DFT results

Compound & Functional & Relative energy (starting structure = 0) [eV] \\
\hline
Si(001) surface after adding 1 C, 2 F and 1 H and removing 1 Si (configuration 78123e) & PBEsol & -0.18 \\